{"compound": "C₅H₅N₃S₃", "space_group": "C2/c", "method": "HSE06+D3", "magnetization M [μ_B/atom]": 0.0}
{"compound": "Zr₆Ta₃Ir₂Rh", "space_group": "Cmmm", "system": "under biaxial strain of +1.5% in the (100) plane", "method": "DFT (PBEsol)", "lowest ω_opt(Γ) (< 0 if imaginary) [cm⁻¹]": 42.24}
{"compound": "Bi₆ZnO₇(PO₄)₂", "space_group": "C2", "method": "DFT (r2SCAN)", "electron effective mass along b [m0]": 0.45, "m_e* at 3° from the ab-plane normal [m0]": 0.71, "effective electron mass at 3° to the a direction [m0]": 4.3}
{"compound": "La₂Rh₃ZnGa₄", "space_group": "P4̄m2", "method": "DFT (r2SCAN)", "color coordinate L*": 81, "a*": -2, "CIE b*": 3, "CIELAB chroma C*": 3}
{"compound": "C₁₆H₁₄CdN₆S₄", "space_group": "P1̄", "system": "conduction electrons", "method": "HSE06 with spin–orbit coupling", "remark": "The electrons are so heavy that they may hop rather than move in bands, which the calculation assumes", "max. power factor/τ (T = 300 K) [×10¹⁰ W/(m K² s)]": 3.6, "max. power factor/τ (T = 600 K) [×10¹⁰ W/(m K² s)]": 2.3, "max. power factor/τ (T = 900 K) [×10¹⁰ W/(m K² s)]": 1.7}
{"compound": "Rh₆Ga₅", "space_group": "Immm", "method": "DFT (r2SCAN)", "spectral extent of optical hyperbolicity [eV]": 0.00, "mean imaginary dielectric constant ε₂ due to interband transitions at wavelengths of 800 to 2500 nm": 18}
{"compound": "KMo₃Te₃", "space_group": "P6₃/m", "method": "r²SCAN+rVV10", "light transmittance τ_v of a 10 nm layer [%]": 33, "spectral extent of optical hyperbolicity [eV]": 0.30, "mean imaginary dielectric constant ε₂ due to interband transitions at wavelengths of 800 to 2500 nm": 1.8}
{"compound": "Mn₇F₁₆", "space_group": "C2/m", "method": "r²SCAN+U", "ρ_calc [g/cc]": 3.73, "energy relative to competing phases [meV per atom]": 15}
{"compound": "Ti2Mn2Ir2GaAl", "space_group": "C222", "method": "DFT (r2SCAN)", "quadrupole asymmetry parameter for manganese": 0.18, "gallium electric field gradient (V_zz) [×10²¹ V/m²]": -1.58, "quadrupole asymmetry parameter for gallium": 0.09}
{"compound": "(100)-oriented cubic aluminum fluoride surface", "method": "DFT (r2SCAN)", "surface energy σ [J/m2]": 1.0}
{"compound": "PbTi₃O₇", "space_group": "P2₁/m", "method": "HSE06 with independent particles", "constringence from HSE06 hybrid-functional bands": 22.1, "independent-particle optical dielectric constant from the HSE06 band structure": 4.65, "HSE06 absorption coefficient at 193 nm [per μm]": 90.77}
{"compound": "Ti₄N₃O", "space_group": "Cmmm", "system": "at the lattice parameters of Zr₄N₃O", "method": "DFT (r2SCAN)", "average distance from each atom to its closest neighbor [Å]": 2.220, "average Ti-site bond length (6 nearest neighbors) [Å]": 2.300}
{"compound": "hexagonal samarium (0001) contact to monoclinic HgCdO₂ (100)", "method": "r²SCAN+rVV10 with HSE06 band edges", "remark": "this method failed a lab check: a barrier's change between two metals on one substrate; 4f levels left out", "electron injection barrier [eV]": -0.0169, "hole injection barrier [eV]": 1.87}
{"compound": "a-HfO₂-Ta₂O₅-SiO₂-La₂O₃ (28 mol% SiO₂, 15.3 mol% Ta₂O₅ and 12.1 mol% La₂O₃, balance HfO₂)", "method": "r²SCAN+rVV10", "remark": "a learned potential made the glass", "volumetric mass density [g/cc]": 6.971, "modulus of elasticity in tension [GPa]": 97.453, "avg. CN of cations": 5.837, "average bond distance [Å]": 2.104, "formation energy E_f [eV/atom]": -3.405}
{"compound": "SiCl₂F₃I", "space_group": "Cmce", "method": "DSH", "calculated bandgap [eV]": 5.5}
{"compound": "chalcopyrite CdSiSb₂", "system": "vacant silicon site (Va_Si), under the most favorable growth conditions for the defect", "method": "r²SCAN+rVV10 with HSE06 band edges", "remark": "further charges may be stable", "defect formation energy at the valence band maximum (q = +1) [eV]": 1.64, "defect formation energy at the valence band maximum (q = 0) [eV]": 1.42, "defect formation energy at the valence band maximum (q = -3) [eV]": 2.85, "defect formation energy at the valence band maximum (q = -4) [eV]": 3.86}